{"compound": "monoclinic Rb2Cu2ThS4", "space_group": "C2/m, No. 12", "method": "r²SCAN", "principal component of the electric field gradient at the rubidium site [×10²¹ V/m²]": -3.18, "EFG asymmetry parameter η at the Rb site": 0.20, "Rb quadrupolar coupling magnitude [MHz]": 10.3, "highest ν_NQR(Rb) [MHz]": 5.17, "principal component of the electric field gradient at the copper site [×10²¹ V/m²]": -1.13, "EFG asymmetry parameter η at the Cu site": 0.78}
{"compound": "tetragonal La12ZnAl3", "space_group": "P4/mmm, No. 123", "method": "r²SCAN", "ρ_calc [g/cm^3]": 6.10}
{"compound": "tetragonal BaGa2Te4", "space_group": "I422, No. 97", "method": "HSE06", "theoretical bandgap [eV]": 1.13}
{"compound": "rhombohedral BiMoF6", "space_group": "R-3, No. 148", "method": "r²SCAN+U", "remark": "has imaginary modes", "most negative vibrational frequency of the lattice [cm-1]": -26, "high-frequency edge of the phonon DOS [cm-1]": 576, "highest Γ-point LO phonon wavenumber [cm-1]": 564}
{"compound": "rhombohedral Ga3VO7", "space_group": "R3m, No. 160", "system": "n-type carriers", "method": "HSE06 + SOC", "remark": "The electrons are so heavy that they may hop rather than move in bands, which the calculation assumes", "Seebeck coefficient at 900 K and a carrier concentration of 1e+18 cm⁻³ [μV/K]": -884, "Seebeck coefficient at 900 K and a carrier concentration of 1e+19 cm⁻³ [μV/K]": -686, "Seebeck coefficient at 900 K and a carrier concentration of 1e+20 cm⁻³ [μV/K]": -487, "Seebeck coefficient at 900 K and a carrier concentration of 1e+21 cm⁻³ [μV/K]": -287}
{"compound": "YZn2Ga", "system": "slab cut parallel to the (10-10) plane, film thickness ~7 Å, plane indexed on the ordered lattice", "method": "PBEsol+U+SOC", "WF [eV]": 3.14}
{"compound": "tetragonal iron monoxide (FeO)", "space_group": "P42/mmc, No. 131", "method": "CHGNet 0.3.0 (machine-learned potential)", "remark": "not the ground state", "lowest Γ-point phonon frequency excluding acoustic modes (imaginary reported as negative) [cm-1]": 33.07}
{"compound": "orthorhombic Ti3WSi8", "space_group": "C222, No. 21", "system": "neutral vacancy on the Si sublattice (next to 5 Si, 4 Ti and 1 W), 24-atom host supercell", "method": "r²SCAN", "avg. 1NN radial relaxation around the defect (+ outward, − inward) [angstrom]": -0.016, "largest host-atom relaxation distance [angstrom]": 0.089}